Task: estimate the r2SCAN result for LaNi4 (space group R-3m, #166).
Answer: cell volume V (hexagonal axes, 105 atoms) 1547 Å³

Task: estimate the PBEsol result for K3LaS6Tb2 (space group C2/m, #12).
Answer: volume of the conventional unit cell 629.6 Å³ and number of atoms in the cell 24

Task: estimate the r²SCAN+rVV10 result for CF2N2Sr2 (space group P-3m1, #164).
Answer: unit cell volume 116.1 Å³ and number of formula units Z 1

Q: What does SevenNet-0 (machine-learned potential) give for B4MnV2 (space group Imm2, #44)?
A: The cell volume (14 atoms) is 115.9 Å³.

Task: estimate the PBEsol result for GeMg2Te4 (space group I-42m, #121).
Answer: unit cell volume 475.8 Å³ and number of formula units Z 2

Q: What does rMS-RPBEl give for BeTe (space group F-43m, #216)?
A: The cell volume V is 183.7 Å³ and the number of atoms in the cell is 8.

Task: estimate the r2SCAN result for HfIrLi4O6 (space group C2, #5).
Answer: unit cell volume 227.3 Å³ and number of formula units Z 2

Task: estimate the BEEF-vdW result for Nb3Pd (space group Cmmm, #65).
Answer: volume of the unit cell (8 atoms) 139.3 Å³

Task: estimate the r2SCAN result for Re4Si6W3Zr5 (space group Amm2, #38).
Answer: unit cell volume 571.0 Å³ and number of formula units Z 2

Task: estimate the r²SCAN+rVV10+SOC result for ScGa4AlP6 (space group P3m1).
Answer: unit cell volume (12 atoms) 252.4 Å³ and volume per atom 21.03 Å³

Q: What does r2SCAN give for BF4In (space group Pmn21, #31)?
A: The unit cell volume is 203.0 Å³ and the number of atoms in the cell is 12.

Task: estimate the r2SCAN result for K3TaTe2Se2 (space group Pnma).
Answer: conventional cell volume 1186 Å³ and number of formula units Z 4